Simulation summary

Task: estimate the r2SCAN+rVV10 with HSE06 band edges result for N on the Te site in Ga<sub>2</sub>TeS<sub>2</sub> (Cc, monoclinic) (in the growth that favours it most) (remark: further charges may be stable).
Answer: formation energy with Fermi level at valence band top (charge +1) 3.71 eV, formation energy with Fermi level at valence band top (charge 0) 2.74 eV and formation energy with Fermi level at valence band top (charge -1) 2.88 eV

Task: estimate the DFT-r2SCAN result for Sc6AsTe3Se2 (C2/m).
Answer: field gradient Vzz (As) -0.29 ×10²¹ V/m², field gradient's asymmetry (As) 0.15, quadrupole coupling size (As) 2.21 MHz, highest NQR line (As) 1.11 MHz, field gradient Vzz (Se) -1.95 ×10²¹ V/m² and field gradient's asymmetry (Se) 0.05